Calculated properties

formula	space group	method	result
HfAuSi	#62	DFT (r2SCAN)	Fermi-level density of states g(EF) in the presence of SOC 0.39 per eV per atom
Cu2Te3	#12	r2SCAN+rVV10	Fermi-level density of states g(EF) in the presence of SOC 0.38 per eV per atom
CaGeBi	#63	r2SCAN+rVV10	Fermi-level density of states g(EF) in the presence of SOC 0.38 per eV per atom
Sc4IrPd2Ag	#166	DFT (r2SCAN)	Fermi-level density of states g(EF) in the presence of SOC 0.54 per eV per atom
Ta2VTe6	C2/m	r2SCAN+rVV10	Fermi-level density of states g(EF) in the presence of SOC 0.22 per eV per atom
Sr3CuAu3	C2/m	DFT (r2SCAN)	Fermi-level density of states g(EF) in the presence of SOC 0.56 per eV per atom
Hf12ZrN7	#148	DFT (r2SCAN)	Fermi-level density of states g(EF) in the presence of SOC 0.60 per eV per atom; cohesive energy with SOC 6.90 eV/atom
Hf7B6CN2	#65	DFT (r2SCAN)	Fermi-level density of states g(EF) in the presence of SOC 0.26 per eV per atom; cohesive energy with SOC 7.23 eV/atom
CaAuAl3	#107	DFT (r2SCAN)	Fermi-level density of states g(EF) in the presence of SOC 0.35 per eV per atom
PuMn2Si2	#139	DFT (r2SCAN)	Fermi-level density of states g(EF) in the presence of SOC 0.25 per eV per atom
BaSr3Pt	#107	r2SCAN+rVV10	Fermi-level density of states g(EF) in the presence of SOC 0.59 per eV per atom
Sr2AuGa	#38	DFT (r2SCAN)	Fermi-level density of states g(EF) in the presence of SOC 0.76 per eV per atom
HfPdCuAl	#187	DFT (r2SCAN)	Fermi-level density of states g(EF) in the presence of SOC 0.52 per eV per atom
Ca2Ni3RhSn4	#115	DFT (r2SCAN)	Fermi-level density of states g(EF) in the presence of SOC 0.49 per eV per atom
CoIr	#12	DFT (r2SCAN)	Fermi-level density of states g(EF) in the presence of SOC 1.03 per eV per atom; cohesive energy with SOC 5.46 eV/atom
Sc2Ir5GeSi2	#127	DFT (r2SCAN)	Fermi-level density of states g(EF) in the presence of SOC 0.29 per eV per atom